Computed values

1. HfNbC2 (space group #123): r²SCAN volume 11.8 Å³/atom
2. Sn3SbSe6 (space group #11): r2SCAN+rVV10 volume 27.1 Å³/atom